Calculated properties

SrMgAu2Ge2 (P-3m1, No. 164) by r2SCAN meta-GGA (remark: metallic, and in good metals electrons carry most of the heat) -> electronic thermal conductivity LσT at 300 K (Wiedemann–Franz) 17 W m⁻¹ K⁻¹, B/G ratio 2.14, v_l 3.72 km s⁻¹, transverse sound velocity 1.99 km s⁻¹, Debye sound velocity v_D 2.23 km s⁻¹, characteristic Debye temperature Θ 240 K, amorphous limit of the lattice thermal conductivity 0.56 W m⁻¹ K⁻¹
BaSnSe2F (P4/nmm, No. 129) by r2SCAN+rVV10 -> interband imaginary permittivity ε″ at 3 eV 8.9, interband imaginary permittivity ε″ at 5 eV 4.5
MgBe4Te4S (R3m, No. 160) by r2SCAN+rVV10 -> modulus of rigidity 35 GPa, modulus of elasticity in tension 87 GPa
Hf2TiAuC (P4/mmm, No. 123) by r2SCAN meta-GGA -> NN Ti–C separation 2.10 Å, NN Hf–C separation 2.22 Å, NN Hf–Au separation 3.05 Å
BeO (P42/mnm), interstitial Cu, in the growth that favours it most by r2SCAN with HSE06 band edges (remark: further charges may be stable) -> energy of formation for net charge +2 with the electron chemical potential at the VBM -0.98 eV, energy of formation for net charge +1 with the electron chemical potential at the VBM 1.77 eV, energy of formation for net charge 0 with the electron chemical potential at the VBM 9.15 eV, energy of formation for net charge -1 with the electron chemical potential at the VBM 15.58 eV
Magnéli phase V4O7, neutral vanadium monovacancy (v_V), V-rich chemical potentials, position 2i, (x, y, z) = (0.19, 0.1, 0.26) by r2SCAN+U -> Δμ_tot -5 μB
Zr10Ge7 (P-31m, No. 162) by r2SCAN meta-GGA -> real part of the dielectric function at 633 nm 5.0, imaginary part of the dielectric function at 633 nm 17
Lu(CO3)(OH) (P2_12_12_1, No. 19) by r2SCAN meta-GGA -> NN H–O separation 0.97 Å, NN C–O separation 1.27 Å, NN Lu–O separation 2.21 Å
La10Sn4O3 (I4/mmm, No. 139) by r2SCAN meta-GGA -> magnetic moment per atom 0.00 Bohr magnetons per atom
Ca2Mg5Si8O22F2 (C2/m) by r2SCAN shifted to the HSE06 gap -> n_∞ 1.58, clamped-ion dielectric permittivity ε(∞) 2.50, n at 589 nm 1.59, long-wavelength Δn 0.017, birefringence (λ = 589 nm) 0.018, V-number 82 [measured: refractive index = 1.593 (fluor-tremolite, monoclinic, at 589 nm, middle principal value)]
InSCl (R3m, No. 160) by vdW-DF-cx -> theoretical minimum direct energy gap 1.824 eV
crystalline Ta3Ru on amorphous HfO2 with 4.5 O/nm² between them by r2SCAN meta-GGA (remark: a learned potential made the glass) -> vacuum work function of the electrode cleaved from the insulator 5.056 eV, work of adhesion W_ad for rigid separation 3.196 J m-2
SmSF (P4/nmm), holes by HSE06 hybrid DFT -> largest ratio of power factor to scattering time at 300 K 17 ×10¹⁰ W/(m K² s), largest ratio of power factor to scattering time at 600 K 35 ×10¹⁰ W/(m K² s), largest ratio of power factor to scattering time at 900 K 57 ×10¹⁰ W/(m K² s)
LaAu2In4 (Pnma) by r2SCAN meta-GGA -> volume-normalized absorption cross section of a small nanosphere in water (400–700 nm) 12 μm²/μm³, volume-normalized absorption cross section of a small nanosphere in water (700–1350 nm) 3.7 μm²/μm³
Rb3NdDy2S6 (C2/m, No. 12) by r2SCAN+rVV10 shifted to the HSE06 gap -> refractive index n for 589 nm light polarised normal to (001) 2.18, real part of the refractive index for E ∥ b at 589 nm 2.29, n_a(589 nm) 2.29
rutile HfO2, oxygen monovacancy (V_O), optimal growth conditions for forming the defect by r2SCAN with HSE06 band edges (remark: further charges may be stable) -> energy of formation for net charge +2 with the electron chemical potential at the VBM -5.51 eV, energy of formation for net charge +1 with the electron chemical potential at the VBM -2.30 eV, energy of formation for net charge 0 with the electron chemical potential at the VBM 1.70 eV
Mn15SnO24 (R-3, No. 148) by r2SCAN+U -> theoretical band gap with SOC 0.00 eV
IrPd7 (Fm-3m), Li substituting for Ir, 1 in 4 by r2SCAN+rVV10 -> near-Fermi-level density of states (DOS, window half-width ≈ 0.4 eV) 1.549 states/eV per atom
BeGeSb2 (I-42d, No. 122) by r2SCAN+rVV10 -> NN Be–Sb separation 2.44 Å, NN Ge–Sb separation 2.64 Å
C14H12F2MgO6 (P21/c) by r2SCAN+rVV10 shifted to the HSE06 gap -> absorption threshold for vertical transitions at α = 1 μm⁻¹ 4.89 eV, theoretical excess of the optical onset over the energy gap 0.05 eV, absorption threshold for vertical transitions at α = 10 μm⁻¹ 4.94 eV, linear absorption coefficient (direct transitions, 589 nm) 0.00 per μm, ideal PCE at 0.5 μm absorber thickness (direct transitions only) 0.0 %
Li2MnP4O12 (Pnma, No. 62) by r2SCAN+U (remark: has imaginary modes; without LO-TO splitting) -> maximum zone-center phonon frequency (no LO-TO splitting) 1349 cm^-1
Ti3Mn3SiAs2 (P-62m, No. 189) by r2SCAN with spin–orbit coupling -> orbital moment per Ti atom (M ∥ a) -0.011 μB
Sc4Pd3Zn (P4/mmm) by r2SCAN meta-GGA -> volume per atom 18.0 Å^3/atom
ZnNiMnO4 (P4122) by r2SCAN+U -> B/G ratio 2.56, v_l 7.13 km s⁻¹, transverse sound velocity 3.61 km s⁻¹, Debye sound velocity v_D 4.05 km s⁻¹, characteristic Debye temperature Θ 557 K, amorphous limit of the lattice thermal conductivity 1.7 W m⁻¹ K⁻¹